* C2Ta3Zr (space group C2/m, no. 12): r²SCAN mean distance from the Zr site to its 3 nearest neighbours 2.266 Å